Calculated properties

## Ce1 Co2 Si2 (I4/mmm)
PBEsol results
volume of the conventional unit cell (10 atoms): 146.5 Å³

## rhombohedral KBa$_{3}$NbO$_{6}$ (potassium barium niobium oxide) (R$\bar{3}$c)
r²SCAN results
volume of the conventional unit cell (hexagonal axes): 1147 Å³
number of atoms in the cell: 66

## monoclinic Ti$_{2}$Co$_{3}$NiSi$_{2}$Ge$_{2}$ (C2)
PET-OMat-S (machine-learned potential) results
volume of the conventional unit cell (20 atoms): 269.1 Å³

## monoclinic NaLa$_{2}$MnO$_{6}$ (sodium lanthanum manganese oxide) (P2$_{1}$/c)
PBE results
volume of the conventional unit cell: 258.2 Å³
number of formula units Z: 2

## tetragonal Ca-Ag-Sn compound CaAgSn$_{2}$ (P4/mmm)
r²SCAN results
volume of the conventional unit cell: 96.32 Å³
number of formula units Z: 1
volume per atom: 24.08 Å³

## hexagonal CaZnOS (P6$_{3}$mc)
revTPSS results
volume of the conventional unit cell (Z = 2): 139.0 Å³

## cubic Ca-Au-Bi compound Ca$_{2}$AuBi (Fm$\bar{3}$m)
r²SCAN results
volume of the conventional unit cell: 435.0 Å³
number of atoms in the cell: 16

## rhombohedral BiCrF$_{6}$ (bismuth chromium fluoride) (R$\bar{3}$)
r2SCAN+U results
volume of the conventional unit cell (hexagonal axes, Z = 3): 351.4 Å³

## In3P2As (P63mc)
LDA results
volume of the conventional unit cell: 307.7 Å³
number of formula units Z: 2

## monoclinic Au-Zn-Ag compound Au$_{10}$ZnAg (C2/m)
BEEF-vdW results
volume of the conventional unit cell: 439.7 Å³
number of formula units Z: 2
volume per atom: 18.32 Å³

## monoclinic Li$_{4}$ZnTeO$_{6}$ (C2)
r²SCAN results
volume of the conventional unit cell: 223.0 Å³
number of formula units Z: 2

## CsHfF5 (Pnma)
r²SCAN results
volume of the conventional unit cell: 543.2 Å³
number of atoms in the cell: 28
volume per atom: 19.40 Å³